* CaSO₄ [#62]: r²SCAN heat of formation -2.35 eV/atom [experiment: CaSO4 (orthorhombic, Cmcm): formation enthalpy -1434.1 kJ/mol, or -2.4772 eV/atom (298 K)]